DFT results

Crystal	Space group	System	Theory	Substitution energy [eV]
Zr2N2Se	P6_3/mmc	Ge-on-N substitution, 1 out of 16	PET-OMat-S (machine-learned potential)	6.14